hexagonal As4 K4 Ra2 Sn1 [P63cm] by r2SCAN+rVV10 -> total moment μ_tot 0.00 μB per formula unit
PKU-5 (Al4B6O15) by r2SCAN -> total spin moment 0.00 μB per formula unit
monoclinic Co1 Cu2 Mn1 O4 [P2/m] by r2SCAN+U -> total magnetic moment 0.00 μB per formula unit
orthorhombic chlorine nitrate [P212121] by r2SCAN+D4 -> net magnetic moment 0.00 μB/formula unit
tetragonal Ni6 Pt1 Sn1 [P4/mmm] by AM05 (remark: another spin order may be lower) -> magnetic moment 1.81 μB per formula unit
cubic O3 Pb2 Rb2 [I213] by r2SCAN -> magnetic moment 0.00 μB per formula unit
full-Heusler Co2FeGa by r2SCAN -> magnetic moment per formula unit 5.2 μB
tetragonal Pd1 Si2 Y1 Zn1 [I-4m2] by r2SCAN -> net magnetic moment 0.00 μB per formula unit